Within HSE, Cd₅SSe₃Te [R3m, rhombohedral] (pressure: 2 GPa) is found to have a lowest optical phonon at the zone centre (negative if imaginary) of 21.63 cm⁻¹.

Hg₄MgSe₂Te₃ [R3m, rhombohedral] (lattice parameters set to CdHg₄Se₂Te₃ values) was studied in r²SCAN, where its lowest optical phonon at the zone centre (negative if imaginary) equals 15.54 cm⁻¹.

Within PET-MAD-S 1.6 (machine-learned potential), Hg₃S₂Se [P6₃mc, hexagonal] is found to have a lowest optical phonon at the zone centre (negative if imaginary) of 15.77 cm⁻¹.

Within PET-OMat-S (machine-learned potential), ordered In₀.₂₅Ga₀.₇₅Sb [Pmm2, orthorhombic] is found to have a lowest optical phonon at the zone centre (negative if imaginary) of 40.15 cm⁻¹, a mean lattice thermal conductivity at 300 K of 10.76 W/(m K) and a mean lattice thermal conductivity at 300 K with a single isotope of each element of 10.85 W/(m K).

delafossite InCuO₂ [R-3m, rhombohedral] (shear strain of +3.6% between the [0001] and [1-100] directions) was studied in WC, where its lowest optical phonon at the zone centre (negative if imaginary) equals 115.7 cm⁻¹.

GeSi11C2 [R3m] was studied in SevenNet-0 (machine-learned potential), where its lowest optical phonon at the zone centre (negative if imaginary) equals 52.26 cm⁻¹.

Within r²SCAN, A15 SnV₃ (-1% [110] uniaxial strain) is found to have a lowest optical phonon at the zone centre (negative if imaginary) of 90.94 cm⁻¹.

Within PET-MAD-S 1.6 (machine-learned potential), ordered K₂Se₀.₅Te₀.₅ [P4/mmm, tetragonal] is found to have a lowest optical phonon at the zone centre (negative if imaginary) of 63.79 cm⁻¹, a mean lattice thermal conductivity at 300 K of 1.843 W/(m K), a lattice thermal conductivity across the c axis at 300 K of 1.951 W/(m K), a lattice thermal conductivity along the c axis at 300 K of 1.629 W/(m K) and a mean lattice thermal conductivity at 300 K with a single isotope of each element of 1.857 W/(m K).

Within GGA-PBEsol, geikielite (TiMgO₃) (-2.4% [1-100] uniaxial strain) is found to have a lowest optical phonon at the zone centre (negative if imaginary) of 221.3 cm⁻¹, a mean electronic relative permittivity of 4.744 and a long-wavelength refractive index (mean over directions) of 2.178. Experimentally, unstrained TiMgO3 (geikielite (hexagonal), R-3) has a refractive index of 2.19 (mean index).

ordered Mg₀.₅Zn₀.₅Te [P-4m2, tetragonal] ((100) biaxial strain, ε = +0.5%) was studied in GGA-PBEsol, where its lowest optical phonon at the zone centre (negative if imaginary) equals 50.07 cm⁻¹.

In3Al2P5 [R3m] was studied in PET-OMat-S (machine-learned potential), where its lowest optical phonon at the zone centre (negative if imaginary) equals 42.02 cm⁻¹.

Within r²SCAN, MgSe [P4₂/mnm, tetragonal] is found to have a lowest optical phonon at the zone centre (negative if imaginary) of 13.79 cm⁻¹, a mean lattice thermal conductivity at 300 K of 10.31 W/(m K), a lattice thermal conductivity across the c axis at 300 K of 9.264 W/(m K), a lattice thermal conductivity along the c axis at 300 K of 12.41 W/(m K) and a mean lattice thermal conductivity at 300 K with a single isotope of each element of 10.82 W/(m K).